Calculated properties

Q: What does r²SCAN+D3(BJ)-ATM give for C4O2S4 (#14)?
A: The volume of the unit cell (Z = 2) is 337.9 Å³ and the volume per atom is 16.89 Å³.

Q: What does PBEsol give for ZrTa2Ge2Si4 (#21)?
A: The volume of the unit cell is 276.2 Å³ and the number of formula units Z is 2.

Q: What does PET-OMat-S (machine-learned potential) give for SnGe3S2TeSe (Cm)?
A: The volume of the unit cell is 797.3 Å³ and the number of atoms in the cell is 32.

Q: What does PBEsol give for AsSb (C2/m)?
A: The volume of the unit cell (8 atoms) is 202.0 Å³.

Q: What does LDA give for VMo3N4 (#10)?
A: The volume of the unit cell (Z = 1) is 74.80 Å³ and the volume per atom is 9.349 Å³.

Task: estimate the optB88-vdW result for LaZn2Ge2 (#164).
Answer: volume of the unit cell (Z = 1) 112.6 Å³

Task: estimate the PBEsol result for rocksalt ScSe (#225).
Answer: volume of the unit cell (8 atoms) 157.1 Å³

Task: estimate the LDA result for MgCuP (P4/nmm).
Answer: volume of the unit cell 86.30 Å³, number of formula units Z 2 and volume per atom 14.38 Å³

Q: What does r2SCAN give for Ta2Cu3Ge (#194)?
A: The volume of the unit cell (12 atoms) is 165.2 Å³.

Task: estimate the HSE06 result for SrAg2Te2 (C2/c).
Answer: volume of the unit cell 634.8 Å³, number of atoms in the cell 20 and volume per atom 31.74 Å³

Q: What does PET-OMAD-S (machine-learned potential) give for WSe3 (P6/mmm)?
A: The volume of the unit cell (Z = 3) is 377.4 Å³.

Task: estimate the PET-MAD-S 1.6 (machine-learned potential) result for NaCsTa2S4 (#164).
Answer: volume of the unit cell 160.8 Å³ and number of atoms in the cell 8

Task: estimate the PET-OMat-S (machine-learned potential) result for KBiCl6 (#166).
Answer: volume of the unit cell (hexagonal axes, Z = 3) 857.2 Å³

Q: What does r2SCAN give for AuCu3-type YIn3 (Pm-3m)?
A: The volume of the unit cell (4 atoms) is 98.55 Å³.

Q: What does SevenNet-0 (machine-learned potential) give for Cd2GaBiO6 (#146)?
A: The volume of the unit cell (hexagonal axes, Z = 3) is 389.4 Å³ and the volume per atom is 12.98 Å³.

Q: What does PET-MAD-S 1.6 (machine-learned potential) give for chalcopyrite MgSiAs2?
A: The volume of the unit cell is 375.4 Å³ and the number of formula units Z is 4.

Task: estimate the PBE result for trigonal Te (P3121).
Answer: volume of the unit cell 105.4 Å³, number of atoms in the cell 3 and volume per atom 35.14 Å³

Q: What does r2SCAN give for rock-salt TaC (Fm-3m)?
A: The volume of the unit cell is 89.19 Å³, the number of atoms in the cell is 8 and the volume per atom is 11.15 Å³.

Task: estimate the r²SCAN+rVV10 result for K2CuTaSe4 (#70).
Answer: volume of the unit cell (Z = 8) 1822 Å³ and volume per atom 28.47 Å³

Q: What does PBEsol give for MnRh3Ga2 (P2/m)?
A: The volume of the unit cell (Z = 1) is 80.36 Å³.

Q: What does PBEsol give for In2S (#164)?
A: The volume of the unit cell is 72.68 Å³, the number of formula units Z is 1 and the volume per atom is 24.23 Å³.

Task: estimate the PET-OMAD-S (machine-learned potential) result for NaBiS2 (#160).
Answer: volume of the unit cell (hexagonal axes, 12 atoms) 288.2 Å³

Task: estimate the PET-OMAD-S (machine-learned potential) result for Ag2AlInO4 (#12).
Answer: volume of the unit cell 204.3 Å³, number of atoms in the cell 16 and volume per atom 12.77 Å³

Q: What does r2SCAN give for BeAg2I4 (#121)?
A: The volume of the unit cell (Z = 2) is 496.5 Å³.